GaSr2Ge6 (space group C2/m, No. 12) / r2SCAN / energy above hull 62 meV/atom / cohesive energy 3.65 eV/atom / states at Fermi level 0.19 per eV per atom / unenhanced Sommerfeld coefficient 4.05 mJ/(mol K²) / density 5.47 g/cm³
a-Si10Te23.3O66.7 / r2SCAN+rVV10 (remark: a learned potential made the glass) / vibrational entropy at 300 K 2.54 k_B per atom / zero-point energy 73.8 meV/atom